DFT results

Formula & Symmetry & Method & Result \\
\hline
Cd$_2$Er & P6/mmm, hexagonal & r2SCAN & states at the Fermi level per eV per atom of its element (Er 5d) 1.29; states at the Fermi level per eV per atom of its element (Cd 4d) 0.016 \\
Mn$_{17}$ZrSc & P1, triclinic & r2SCAN & states at the Fermi level per eV per atom of its element (Sc 3d) 0.75; states at the Fermi level per eV per atom of its element (Zr 4d) 0.97; states at the Fermi level per eV per atom of its element (Mn 3d) 0.44 \\